CaAuSb(0001) (space group #194), alternate slab termination by DFT (r2SCAN) → surface formation energy 1.04 J/m2
PdNi2Si2 (space group #139), at p = 4 GPa by DFT (r2SCAN) → lattice constant a 3.558 Å, c lattice constant 10.02 Å, mass density 7.334 g/cm3, mean nearest-neighbour distance 2.351 Å, smallest first-neighbour distance of silicon 2.250 Å, largest Si–ligand distance in the first coordination shell 2.253 Å